First-principles data

crystal & space group & functional & result \\
\hline
rhombohedral Sc$_{2}$Te$_{3}$ & R$\bar{3}$c & HSE06 & cell volume V (hexagonal axes) 910.0 Å³; number of formula units Z 6 \\
trigonal NiSrSeO$_{6}$ & P312 & revTPSS & conventional cell volume (Z = 1) 112.8 Å³ \\
PrP5 & P21/m & r2SCAN & volume of the conventional unit cell 263.0 Å³; number of atoms in the cell 12 \\
cubic Cr & Im$\bar{3}$m & SevenNet-l3i5 (machine-learned potential) & unit cell volume (2 atoms) 23.22 Å³; volume per atom 11.61 Å³ \\
rhombohedral SnPbLa$_{2}$O$_{6}$ & R$\bar{3}$ & PBEsol+D3(BJ) & unit-cell volume (hexagonal axes, 30 atoms) 471.1 Å³ \\
orthorhombic AlTiSi & Cmcm & HSE12 & unit cell volume 176.4 Å³; number of formula units Z 4 \\
Ca5Se4Te & I4/m & PET-OMat-S+D3(BJ) (machine-learned potential) & conventional cell volume 531.2 Å³; number of formula units Z 2 \\
tetragonal AgCuCaSi$_{2}$ & I$\bar{4}$m2 & PBEsol & unit-cell volume (Z = 2) 171.7 Å³; volume per atom 17.17 Å³ \\